First-principles data

## Na$_{2}$MnRuO$_{6}$ [P2$_{1}$/c]
HSE06 hybrid DFT results
magnitude of the largest Mn magnetic moment within atomic spheres: 2.50 μB
magnitude of the largest Ru magnetic moment within atomic spheres: 1.04 μB
magnitude of the largest O magnetic moment within atomic spheres: 0.13 μB

## YbFe2P2 [I4/mmm]
HSE06 hybrid DFT results
magnitude of the largest Fe magnetic moment within atomic spheres: 2.10 μB

## MnSc$_{2}$SnO$_{6}$ [R3]
HSE06 hybrid DFT results
magnitude of the largest Mn magnetic moment within atomic spheres: 4.19 μB

## SrCr$_{2}$O$_{4}$ [Pmmn]
HSE06 hybrid DFT results
magnitude of the largest Cr magnetic moment within atomic spheres: 2.44 μB

## CsCdZnF$_{6}$ [Imma]
HSE06 hybrid DFT results
magnitude of the largest Zn magnetic moment within atomic spheres: 0.27 μB
magnitude of the largest F magnetic moment within atomic spheres: 0.17 μB

## RaCu$_{3}$O$_{4}$ [Cmmm]
HSE06 hybrid DFT results
magnitude of the largest Cu magnetic moment within atomic spheres: 0.69 μB

## Na$_{2}$MoBr$_{6}$ [R$\bar{3}$]
HSE06 hybrid DFT results
magnitude of the largest Mo magnetic moment within atomic spheres: 1.54 μB

## RuI$_{2}$Br [Ama2]
HSE06 hybrid DFT results
magnitude of the largest Ru magnetic moment within atomic spheres: 0.79 μB

## Na2Fe3(PO4)3 [C2/c]
HSE06 hybrid DFT results
magnitude of the largest Fe magnetic moment within atomic spheres: 3.77 μB

## Mn6O11F [P1]
HSE06 hybrid DFT results
magnitude of the largest Mn magnetic moment within atomic spheres: 3.23 μB

## Cs2SrCo3F12 [C2/m]
HSE06 hybrid DFT results
magnitude of the largest Co magnetic moment within atomic spheres: 3.16 μB
magnitude of the largest F magnetic moment within atomic spheres: 0.14 μB